Simulation summary

chalcopyrite LiInSe2 in I-42d, #122 by ensemble Monte Carlo (on r2SCAN's valleys corrected by HSE06) => fall of the electrons' velocity between the field of its maximum and twice that field 31 %, maximum drift velocity of electrons 1.38 10⁷ cm/s, field at which electrons reach 90% of their maximum velocity 56 kV/cm, electron mobility along the field by Monte Carlo 300 cm²/(V s), field at the electrons' peak velocity 76 kV/cm, mean energy of electrons at 100 kV/cm 0.400 eV